Crystal & Space group & Theory & Remark & Energy of mixing ΔE_mix (reference states: Zn₂As₂O₇ and Cd₂As₂O₇, both in space group P1̄) [meV atom⁻¹] \\
\hline
ZnCdAs2O7 & P1 & LAK & doubtful: it includes the strain energy of another functional's geometry & -2.360 \\